Computed values

r2SCAN predicts that Ti11Co4In9 (Cmmm) has a net magnetic moment per f.u. of 0.00 Bohr magnetons.